Simulation summary

1. cubic lithium aluminum nitride [Ia$\bar{3}$, cubic], vacancy on the N sublattice, at (0, 0, 0) on Wyckoff site 8a, growth optimized to form this defect: r2SCAN with HSE06 band edges formation energy with Fermi level at valence band top (charge +3) -2.43 eV, formation energy with Fermi level at valence band top (charge +2) -2.11 eV, formation energy with Fermi level at valence band top (charge +1) -0.99 eV, formation energy with Fermi level at valence band top (charge 0) 3.05 eV, formation energy with Fermi level at valence band top (charge -1) 7.58 eV
2. Pt4Sn [I4/m]: DFT-r2SCAN net moment 0.00 μB per atom
3. orthorhombic NaAg$_3$O$_2$ [Ibam, orthorhombic], at 300 kelvin: DFT-r2SCAN frequency below which heat is carried in 100 nm grains (50%) 51 cm-1, frequency below which heat is carried in 100 nm grains (90%) 210 cm-1
4. SrSbS2F [P-1], N on S's site, site 2i at 0.16 0.38 0.38: r2SCAN+rVV10 with HSE06 band edges unpaired electrons (charge +1) 0.00, unpaired electrons (charge 0) 1, unpaired electrons (charge -1) 0.00
5. Ca5Ge2Te2 [Cmce]: r2SCAN+rVV10 gap slope with pressure 31.8 meV/GPa, calculated gap slope with log volume -1.45 eV, calculated least direct gap slope with log volume -0.98 eV, hydrostatic bulk modulus 45.6 GPa
6. monoclinic Ta$_2$Nb$_7$ [C2/m, monoclinic]: DFT (LDA) density of states within about 0.4 eV of the Fermi level 1.420 states/eV per atom
7. tetragonal La$_6$Fe$_9$Al$_4$As [I4/mcm, tetragonal]: DFT-r2SCAN electrons per atom (filled shells, Al 3p) 2.4, band centre from the Fermi level (filled shells, Al 3p) -2.64 eV, electrons per atom (filled shells, As 4s) 1.6, band centre from the Fermi level (filled shells, As 4s) -10.74 eV, electrons per atom (filled shells, As 4p) 3.8, band centre from the Fermi level (filled shells, As 4p) -2.88 eV
8. amorphous SiO2/largely crystalline HfO2 with an oxide layer of 75% V and 25% Ca: DFT-r2SCAN (remark: a learned potential made the glass) threshold shift -0.392 V, added thickness 3.243 Å, energy per cation from its crystalline oxide -0.488 eV
9. orthorhombic Mn$_2$Al [Cmcm, orthorhombic]: DFT-r2SCAN elastic constant (C44) 91.6 GPa, elastic constant (C55) 98.5 GPa, elastic constant (C66) 97.3 GPa
10. monoclinic Mg$_3$Ga$_4$Al$_7$ [C2/m, monoclinic]: DFT-r2SCAN permittivity at 633 nm (ε1) -17, permittivity at 633 nm (ε2) 38
11. monoclinic Sr$_2$PdSn$_2$O$_8$ [C2/m, monoclinic], at 600 kelvin: DFT-r2SCAN median free path (heat carriers) 36 nm, median speed (heat carriers) 2.9 km/s, median lifetime (heat carriers) 11 ps
12. rhombohedral Sc$_2$GeS$_4$ [R$\bar{3}$m, rhombohedral]: rVV10 volume 23.3 Å³ per atom
13. monoclinic Ce$_2$Br$_5$Cl [Pm, monoclinic]: r2SCAN+U electrons per atom (filled shells, Ce 5d) 1.6, electrons per atom (filled shells, Ce 4f) 1.2, band centre from the valence band top (filled shells, Ce 4f) -0.17 eV, electrons per atom (filled shells, Br 4p) 5.3, band centre from the valence band top (filled shells, Br 4p) -2.14 eV, electrons per atom (filled shells, Cl 3p) 5.4
14. Sc4Ru3Pd [P4/mmm]: DFT-r2SCAN nearest neighbours (Sc–Ru) 2.76 Å, nearest neighbours (Sc–Pd) 2.81 Å
15. orthorhombic KHSiO$_3$ [Cmce, orthorhombic]: DFT-r2SCAN electrons per atom (filled shells, O 2p) 5.2, band centre from the valence band top (filled shells, O 2p) -2.33 eV
16. triclinic C$_{16}$H$_{10}$ClCuN$_5$O [P$\bar{1}$, triclinic]: r2SCAN+rVV10 quadrupole coupling size (O) 7.40 MHz, highest NQR line (O) 2.10 MHz, field gradient Vzz (Cl) 34.2 ×10²¹ V/m², field gradient's asymmetry (Cl) 0.10, quadrupole coupling size (Cl) 67.6 MHz, highest NQR line (Cl) 33.9 MHz
17. tetragonal strontium gallium tantalate(001) surface [I4/m, tetragonal], terminated by Sr$_2$O$_2$ over GaTaO$_4$, from the bulk band edges: DFT-HSE06 surface electron affinity -0.73 eV
18. cubic Pu$_4$BiP$_3$ [Pm$\bar{3}$m, cubic]: v2-sregTM net moment 2.49 μB per atom
19. tetragonal Ba$_2$CuWO$_6$ [I4/mmm, tetragonal]: DFT-r2SCAN electrons per atom (filled shells, O 2p) 5.1, band centre from the valence band top (filled shells, O 2p) -2.62 eV
20. SiS2 [P42/nmc], on the lattice of GeS2: r2SCAN+D3(BJ) (remark: doubtful: two programs disagree under rev-vdW-DF2) calculated band gap 1.93 eV
21. monoclinic TlEuMnS$_3$ [P2$_1$/m, monoclinic]: DFT-r2SCAN mean Bader charge (Tl) 0.62 e, mean Bader charge (Eu) 1.65 e, mean Bader charge (Mn) 1.25 e, mean Bader charge (S) -1.17 e
22. Rh3AgZn4 [P4/mmm]: DFT-r2SCAN states at the Fermi level 0.36 per eV per atom
23. tetragonal AgMg$_2$AlTe$_4$ [I$\bar{4}$2m, tetragonal]: r2SCAN+rVV10 shear modulus 14.5 GPa, Young's modulus 39.1 GPa, Poisson ratio 0.35, density 4.53 g/cm³, hydrostatic bulk modulus 43.3 GPa, universal anisotropy index 0.83
24. Co4AlGe3 [R3]: DFT-r2SCAN net moment 0.38 μB per atom
25. monoclinic ZrNiSi [C2/m, monoclinic]: SevenNet-0 (machine-learned potential) volume 15.2 Å³ per atom
26. K2LiLaBr6 [P21/c]: r2SCAN+rVV10 energy above hull 48 meV/atom, cohesive energy 3.70 eV/atom, density 3.66 g/cm³
27. TlSc(BO3)2 [R-3]: DFT-r2SCAN electron mass (in the ab plane) 0.80 m_e, electron mass (along c) 2.1 m_e
28. trigonal K$_3$CaNp$_2$O$_9$ [P3m1, trigonal]: r2SCAN+U electrons per atom (filled shells, K 3p) 6.0, band centre from the valence band top (filled shells, K 3p) -11.74 eV, electrons per atom (filled shells, Np 6d) 1.8, band centre from the valence band top (filled shells, Np 6d) -3.10 eV, electrons per atom (filled shells, Np 5f) 3.5, band centre from the valence band top (filled shells, Np 5f) -1.73 eV
29. orthorhombic W$_2$RuB$_2$ [Immm, orthorhombic]: DFT-r2SCAN states at the Fermi level 0.36 per eV per atom
30. orthorhombic K$_2$CuI [Cmcm, orthorhombic]: DFT-PBEsol volume 38.2 Å³ per atom
31. tetragonal Sr$_2$MgAg$_3$Sn$_4$ [P$\bar{4}$m2, tetragonal]: DFT-r2SCAN resistivity times mean free path along worst axis 35.8 ×10⁻¹⁶ Ω m²
32. monoclinic Ba$_2$Ag$_2$Zn$_3$ [C2/m, monoclinic]: DFT-r2SCAN states at the Fermi level 0.61 per eV per atom